Computed values

Mobile holes (h⁺) in quartz (silica) (P3221) was studied in r²SCAN+SOC, where its Seebeck coefficient S at room temperature and doping concentration 1e+18 cm⁻³ equals 811 μV K⁻¹, its Seebeck coefficient S at room temperature and doping concentration 1e+19 cm⁻³ equals 612 μV K⁻¹, its Seebeck coefficient S at room temperature and doping concentration 1e+20 cm⁻³ equals 414 μV K⁻¹ and its Seebeck coefficient S at room temperature and doping concentration 1e+21 cm⁻³ equals 220 μV K⁻¹.

Within HSE06+SOC, electron transport in Ca4Se3S (P4/mmm) is found to have a Seebeck coefficient S at room temperature and doping concentration 1e+18 cm⁻³ of -490 μV K⁻¹, a Seebeck coefficient S at room temperature and doping concentration 1e+19 cm⁻³ of -294 μV K⁻¹, a Seebeck coefficient S at room temperature and doping concentration 1e+20 cm⁻³ of -120 μV K⁻¹ and a Seebeck coefficient S at room temperature and doping concentration 1e+21 cm⁻³ of -30 μV K⁻¹.

Electrons in Be2GeSiN4 (I-4) was studied in r²SCAN+SOC, where its Seebeck coefficient S at room temperature and doping concentration 1e+18 cm⁻³ equals -434 μV K⁻¹, its Seebeck coefficient S at room temperature and doping concentration 1e+19 cm⁻³ equals -244 μV K⁻¹, its Seebeck coefficient S at room temperature and doping concentration 1e+20 cm⁻³ equals -97 μV K⁻¹ and its Seebeck coefficient S at room temperature and doping concentration 1e+21 cm⁻³ equals -26 μV K⁻¹.

Within HSE06+SOC, electron transport in AgCuIn2Se4 (I-4) is found to have a Seebeck coefficient S at room temperature and doping concentration 1e+18 cm⁻³ of -191 μV K⁻¹ and a Seebeck coefficient S at room temperature and doping concentration 1e+19 cm⁻³ of -62 μV K⁻¹.

Holes in CdBeTe2 (Cm) was studied in HSE06+SOC, where its Seebeck coefficient S at room temperature and doping concentration 1e+18 cm⁻³ equals 375 μV K⁻¹, its Seebeck coefficient S at room temperature and doping concentration 1e+19 cm⁻³ equals 193 μV K⁻¹, its Seebeck coefficient S at room temperature and doping concentration 1e+20 cm⁻³ equals 74 μV K⁻¹ and its Seebeck coefficient S at room temperature and doping concentration 1e+21 cm⁻³ equals 33 μV K⁻¹.

Holes in Sr2CaWO6 (I4/m) was studied in HSE06+SOC, where its Seebeck coefficient S at room temperature and doping concentration 1e+18 cm⁻³ equals 810 μV K⁻¹, its Seebeck coefficient S at room temperature and doping concentration 1e+19 cm⁻³ equals 612 μV K⁻¹, its Seebeck coefficient S at room temperature and doping concentration 1e+20 cm⁻³ equals 413 μV K⁻¹ and its Seebeck coefficient S at room temperature and doping concentration 1e+21 cm⁻³ equals 216 μV K⁻¹.

Within HSE06+SOC, electrons in Ca2GaAlO5 (Ima2) is found to have a Seebeck coefficient S at room temperature and doping concentration 1e+18 cm⁻³ of -390 μV K⁻¹, a Seebeck coefficient S at room temperature and doping concentration 1e+19 cm⁻³ of -200 μV K⁻¹ and a Seebeck coefficient S at room temperature and doping concentration 1e+20 cm⁻³ of -62 μV K⁻¹.

Within r²SCAN+SOC, holes in ZnB4O7 (Cmcm) is found to have a Seebeck coefficient S at room temperature and doping concentration 1e+18 cm⁻³ of 606 μV K⁻¹, a Seebeck coefficient S at room temperature and doping concentration 1e+19 cm⁻³ of 408 μV K⁻¹, a Seebeck coefficient S at room temperature and doping concentration 1e+20 cm⁻³ of 217 μV K⁻¹ and a Seebeck coefficient S at room temperature and doping concentration 1e+21 cm⁻³ of 69 μV K⁻¹.

Within r²SCAN+SOC, electron transport in Cd4Te3S (Pmm2) is found to have a Seebeck coefficient S at room temperature and doping concentration 1e+18 cm⁻³ of -208 μV K⁻¹, a Seebeck coefficient S at room temperature and doping concentration 1e+19 cm⁻³ of -71 μV K⁻¹ and a Seebeck coefficient S at room temperature and doping concentration 1e+20 cm⁻³ of -22 μV K⁻¹.

Electron transport in Ga8As7N (F-43m) was studied in r²SCAN+SOC (remark: The undoped crystal's own electrons and holes change the coefficient by 10 μV/K or more up to 10²⁰ per cm³ at 300 K, up to 10²⁰ at 600 K and up to 10²⁰ at 900 K, and the second set's often at heavier doping and lower temperature too. Those values, of which some even have their sign reversed, hang on the overlap, and on giving electrons and holes the same relaxation time. r2SCAN can close a real gap. HSE06 gives these bands no gap), where its Seebeck coefficient S at room temperature and doping concentration 1e+18 cm⁻³ equals -38 μV K⁻¹, its Seebeck coefficient S at room temperature and doping concentration 1e+19 cm⁻³ equals -45 μV K⁻¹, its Seebeck coefficient S at room temperature and doping concentration 1e+20 cm⁻³ equals -61 μV K⁻¹ and its Seebeck coefficient S at room temperature and doping concentration 1e+21 cm⁻³ equals -12 μV K⁻¹.

Within r²SCAN+SOC, mobile holes (h⁺) in zircon-type erbium orthovanadate is found to have a Seebeck coefficient S at room temperature and doping concentration 1e+18 cm⁻³ of 716 μV K⁻¹, a Seebeck coefficient S at room temperature and doping concentration 1e+19 cm⁻³ of 518 μV K⁻¹, a Seebeck coefficient S at room temperature and doping concentration 1e+20 cm⁻³ of 321 μV K⁻¹ and a Seebeck coefficient S at room temperature and doping concentration 1e+21 cm⁻³ of 142 μV K⁻¹.

Within r²SCAN+SOC, electron transport in LuTe3 (lutetium tritelluride) (Cmcm) (remark: The undoped crystal's own electrons and holes change the coefficient by 10 μV/K or more up to 10²¹ per cm³ at 300 K, up to 10²¹ at 600 K and up to 10²¹ at 900 K, and the second set's often at heavier doping and lower temperature too. Those values hang on the overlap, and on giving electrons and holes the same relaxation time. r2SCAN can close a real gap) is found to have a Seebeck coefficient S at room temperature and doping concentration 1e+18 cm⁻³ of -4 μV K⁻¹, a Seebeck coefficient S at room temperature and doping concentration 1e+19 cm⁻³ of -4 μV K⁻¹ and a Seebeck coefficient S at room temperature and doping concentration 1e+21 cm⁻³ of -2 μV K⁻¹.

Within HSE06+SOC, electron transport in SrYAgSe2S (Cmcm) is found to have a Seebeck coefficient S at room temperature and doping concentration 1e+18 cm⁻³ of -437 μV K⁻¹, a Seebeck coefficient S at room temperature and doping concentration 1e+19 cm⁻³ of -245 μV K⁻¹, a Seebeck coefficient S at room temperature and doping concentration 1e+20 cm⁻³ of -90 μV K⁻¹ and a Seebeck coefficient S at room temperature and doping concentration 1e+21 cm⁻³ of -27 μV K⁻¹.

Within r²SCAN+SOC, mobile holes (h⁺) in red zinc diphosphide is found to have a Seebeck coefficient S at room temperature and doping concentration 1e+18 cm⁻³ of 573 μV K⁻¹, a Seebeck coefficient S at room temperature and doping concentration 1e+19 cm⁻³ of 376 μV K⁻¹ and a Seebeck coefficient S at room temperature and doping concentration 1e+20 cm⁻³ of 191 μV K⁻¹.

Electrons in Sr(OH)2 (Pnma) was studied in r²SCAN+SOC, where its Seebeck coefficient S at room temperature and doping concentration 1e+18 cm⁻³ equals -396 μV K⁻¹, its Seebeck coefficient S at room temperature and doping concentration 1e+19 cm⁻³ equals -206 μV K⁻¹ and its Seebeck coefficient S at room temperature and doping concentration 1e+20 cm⁻³ equals -65 μV K⁻¹.

Within HSE06+SOC, mobile holes (h⁺) in AgInTe2 (silver indium telluride) (P-4m2) is found to have a Seebeck coefficient S at room temperature and doping concentration 1e+18 cm⁻³ of 380 μV K⁻¹, a Seebeck coefficient S at room temperature and doping concentration 1e+19 cm⁻³ of 213 μV K⁻¹, a Seebeck coefficient S at room temperature and doping concentration 1e+20 cm⁻³ of 94 μV K⁻¹ and a Seebeck coefficient S at room temperature and doping concentration 1e+21 cm⁻³ of 31 μV K⁻¹.

Within r²SCAN+SOC, mobile holes (h⁺) in In2AsP (P-4m2) (remark: The undoped crystal's own electrons and holes change the coefficient by 10 μV/K or more up to 10¹⁸ per cm³ at 600 K and up to 10¹⁹ at 900 K, and the second set's often at heavier doping and lower temperature too. Those values hang on the gap, and on giving electrons and holes the same relaxation time. r2SCAN usually makes a gap too narrow. HSE06 gives these bands a gap of 0.81 eV) is found to have a Seebeck coefficient S at room temperature and doping concentration 1e+18 cm⁻³ of 462 μV K⁻¹, a Seebeck coefficient S at room temperature and doping concentration 1e+19 cm⁻³ of 271 μV K⁻¹, a Seebeck coefficient S at room temperature and doping concentration 1e+20 cm⁻³ of 119 μV K⁻¹ and a Seebeck coefficient S at room temperature and doping concentration 1e+21 cm⁻³ of 44 μV K⁻¹.

Within HSE06+SOC, electron transport in SrCa2O3 (P-3m1) is found to have a Seebeck coefficient S at room temperature and doping concentration 1e+18 cm⁻³ of -524 μV K⁻¹, a Seebeck coefficient S at room temperature and doping concentration 1e+19 cm⁻³ of -327 μV K⁻¹, a Seebeck coefficient S at room temperature and doping concentration 1e+20 cm⁻³ of -146 μV K⁻¹ and a Seebeck coefficient S at room temperature and doping concentration 1e+21 cm⁻³ of -37 μV K⁻¹.

Within HSE06+SOC, electron transport in SrGeF6 (strontium hexafluorogermanate) (R-3) is found to have a Seebeck coefficient S at room temperature and doping concentration 1e+18 cm⁻³ of -430 μV K⁻¹, a Seebeck coefficient S at room temperature and doping concentration 1e+19 cm⁻³ of -237 μV K⁻¹ and a Seebeck coefficient S at room temperature and doping concentration 1e+20 cm⁻³ of -82 μV K⁻¹.

Electrons in C8HCsN4O2 (P-1) was studied in r²SCAN+SOC (remark: The electrons are so heavy that they may hop rather than move in bands, which the calculation assumes), where its Seebeck coefficient S at room temperature and doping concentration 1e+18 cm⁻³ equals -719 μV K⁻¹, its Seebeck coefficient S at room temperature and doping concentration 1e+19 cm⁻³ equals -521 μV K⁻¹, its Seebeck coefficient S at room temperature and doping concentration 1e+20 cm⁻³ equals -323 μV K⁻¹ and its Seebeck coefficient S at room temperature and doping concentration 1e+21 cm⁻³ equals -127 μV K⁻¹.

Electrons in In5As3S3 (Pmm2) was studied in HSE06+SOC, where its Seebeck coefficient S at room temperature and doping concentration 1e+18 cm⁻³ equals -228 μV K⁻¹, its Seebeck coefficient S at room temperature and doping concentration 1e+19 cm⁻³ equals -80 μV K⁻¹ and its Seebeck coefficient S at room temperature and doping concentration 1e+20 cm⁻³ equals -23 μV K⁻¹.

Electron transport in BiTiNbO6 (P1) was studied in r²SCAN+SOC, where its Seebeck coefficient S at room temperature and doping concentration 1e+18 cm⁻³ equals -550 μV K⁻¹, its Seebeck coefficient S at room temperature and doping concentration 1e+19 cm⁻³ equals -355 μV K⁻¹, its Seebeck coefficient S at room temperature and doping concentration 1e+20 cm⁻³ equals -184 μV K⁻¹ and its Seebeck coefficient S at room temperature and doping concentration 1e+21 cm⁻³ equals -78 μV K⁻¹.

Within HSE06 hybrid DFT, electron transport in cubic praseodymium aluminate is found to have a Seebeck coefficient S at room temperature and doping concentration 1e+18 cm⁻³ of -436 μV K⁻¹, a Seebeck coefficient S at room temperature and doping concentration 1e+19 cm⁻³ of -242 μV K⁻¹ and a Seebeck coefficient S at room temperature and doping concentration 1e+20 cm⁻³ of -85 μV K⁻¹.

Electrons in AgVF6 (C2/m) was studied in r²SCAN+SOC (remark: The undoped crystal's own electrons and holes change the coefficient by 10 μV/K or more up to 10¹⁸ per cm³ at 600 K and up to 10²⁰ at 900 K, and the second set's often at heavier doping and lower temperature too. Those values, of which some even have their sign reversed, hang on the gap, and on giving electrons and holes the same relaxation time. r2SCAN usually makes a gap too narrow. HSE06 gives these bands a gap of 2.10 eV; The electrons are so heavy that they may hop rather than move in bands, which the calculation assumes), where its Seebeck coefficient S at room temperature and doping concentration 1e+18 cm⁻³ equals -771 μV K⁻¹, its Seebeck coefficient S at room temperature and doping concentration 1e+19 cm⁻³ equals -573 μV K⁻¹, its Seebeck coefficient S at room temperature and doping concentration 1e+20 cm⁻³ equals -376 μV K⁻¹ and its Seebeck coefficient S at room temperature and doping concentration 1e+21 cm⁻³ equals -191 μV K⁻¹.